Calculated properties

Formula	Space group	Method	Refractive index n (λ → ∞)	High-frequency dielectric constant ε∞	Index of refraction n for 589 nm light	Optical birefringence (λ → ∞)	Birefringence Δn at 589 nm	E_onset (direct absorption, α = 1/μm) [eV]
TiVO4	Cm, No. 8	r2SCAN+U shifted to the HSE06 gap	2.30	5.29	2.42	0.243	0.287	2.81